Computed values

YBi3S4Se2 (No. 6) by r2SCAN+D3(BJ) => mean interatomic distance between bismuth and its 6 nearest neighbouring atoms 2.899 angstrom, mean interatomic distance between yttrium and its 6 nearest neighbouring atoms 2.817 angstrom